First-principles data

crystal  space group  method  remark  result
CaNbO3  No. 161  PBEsol+DMFT  -  Sommerfeld coefficient γ 5.915 mJ/(mol K²)
InIr2Mg2Sc5  No. 127  r2SCAN  -  energy above the convex hull 90 meV/atom; energy of cohesion 4.57 eV/atom; density of states at the Fermi energy 0.77 per eV per atom; band value of the electronic specific heat coefficient 18.2 mJ/(mol K²); calculated density 5.78 g/cm3; heat of formation with spin-orbit effects included -0.545 eV/atom
Al4NiRhSc2  No. 38  r2SCAN  -  energy above the convex hull 27 meV/atom; energy of cohesion 4.84 eV/atom; density of states at the Fermi energy 0.57 per eV per atom; band value of the electronic specific heat coefficient 10.80 mJ/(mol K²); calculated density 4.55 g/cm3
amorphous Hf36Ta33Si31 oxide  -  r²SCAN+rVV10  a learned potential made the glass  S_vib(300 K) 2.25 k_B per atom; zero-point energy (ZPE) 79.9 meV/atom